First-principles data

- CrNi3 (space group Pmmn): DFT (PBE) (remark: not the ground state) unit cell volume (Z = 2) 87.66 Å³